DFT results

Formula  Symmetry  Functional  Remark  net magnetisation [μB per formula unit]
Cr4CuTe8  F-43m  GGA-PBEsol  another spin order may be lower  10.12